{"compound": "ordered NaInBiSb2.5As0.5", "space_group": "Pm", "method": "strained cells' levels (r2SCAN, without spin-orbit coupling)", "CBM deformation potential E_def [eV]": 3.1}